Cd on the Lu site (Cd_Lu) in beta-lutetium pyrosilicate (1 in 6) was studied in DFT (PBEsol), where its substitution energy equals 8.37 eV.